Computed values

compound & space group & functional & remark & result \\
\hline
Ba$_{2}$Ag$_{2}$PbBi$_{2}$Mg$_{2}$Te$_{6}$ & R-3m & r²SCAN+rVV10 & - & magnetic moment 0.00 μB/formula unit \\
K2ReCl3Br3 & R3m & r²SCAN & another spin order may be lower & total magnetic moment per formula unit 3.00 μB \\